First-principles data

r²SCAN gives CaIrPdGa2 (space group #129) a Ca 3d PDOS at EF (states/eV/Ca atom) of 0.20, an Ir 5d PDOS at EF (states/eV/Ir atom) of 0.39, a Pd 4d PDOS at EF (states/eV/Pd atom) of 0.17, a Ga 4s PDOS at EF (states/eV/Ga atom) of 0.061 and a Ga 4p PDOS at EF (states/eV/Ga atom) of 0.36.
r²SCAN predicts that LaNi4Al (space group #187) has a La 5d PDOS at EF (states/eV/La atom) of 0.41, a La 4f PDOS at EF (states/eV/La atom) of 0.058, a Ni 3d PDOS at EF (states/eV/Ni atom) of 0.54 and an Al 3p PDOS at EF (states/eV/Al atom) of 0.36.
r²SCAN gives Co2Ga9 (space group #14) a Co 3d PDOS at EF (states/eV/Co atom) of 0.41, a Ga 4s PDOS at EF (states/eV/Ga atom) of 0.044 and a Ga 4p PDOS at EF (states/eV/Ga atom) of 0.14.
r²SCAN gives Rb2K(CO3)2 (space group #12) a C 2p PDOS at EF (states/eV/C atom) of 0.00 and an O 2p PDOS at EF (states/eV/O atom) of 1.43.